r2SCAN+U gives BiCrO4 (space group Cmmm) a magnetic moment per formula unit of 0.00 μB.
r2SCAN+rVV10 predicts that IrSbAs (space group P2$_1$/c, monoclinic) has a magnetic moment per formula unit of 0.00 μB.
r2SCAN meta-GGA predicts that Na$_3$NO$_4$ (space group R3c, rhombohedral) has a magnetic moment per formula unit of 0.00 μB.
r2SCAN meta-GGA predicts that CaHf$_3$N$_4$ (space group Cmmm, orthorhombic) has a magnetic moment per formula unit of 0.00 μB.
r2SCAN meta-GGA gives Sc2ZrCo (space group Pnma) a magnetic moment per formula unit of 0.00 μB.
HSE06 hybrid DFT gives α-NiS (remark: in its own antiferromagnetic order) a magnetic moment per formula unit of 0.00 μB.
optB86b-vdW gives Mn2As2O7 (space group C2/m) (remark: not the ground state) a magnetic moment per formula unit of 10.00 μB.
DFT (PBE) gives Nb$_5$As$_4$ (space group I4/m, tetragonal) a magnetic moment per formula unit of 0.00 μB.
r2SCAN meta-GGA predicts that Yb$_2$O$_2$(CN$_2$) (space group P$\bar{3}$m1, trigonal) has a magnetic moment per formula unit of 2.00 μB.
r2SCAN meta-GGA predicts that B₆Fe₆Ru₃UY₂ (space group R3̄m) has a magnetic moment per formula unit of 9.0 μB.
r2SCAN+rVV10 predicts that BaB$_2$C$_4$ (space group Cmcm, orthorhombic) has a magnetic moment per formula unit of 0.00 μB.
r2SCAN+D4 gives Cl2·2H2O (space group C2) a magnetic moment per formula unit of 0.00 μB.
r2SCAN+U gives Li$_2$FeRh$_3$O$_8$ (space group R$\bar{3}$m, rhombohedral) a magnetic moment per formula unit of 7.0 μB.
r2SCAN meta-GGA gives Ca$_2$Pt$_3$Sn$_5$ (space group Pnma, orthorhombic) a magnetic moment per formula unit of 0.00 μB.
r2SCAN+U predicts that SrY$_2$NiO$_5$ (space group Pnma, orthorhombic) has a magnetic moment per formula unit of 0.00 μB.
PBE+U predicts that GdPt$_2$Ge (space group Pnma, orthorhombic) (remark: another spin order may be lower) has a magnetic moment per formula unit of 7.15 μB.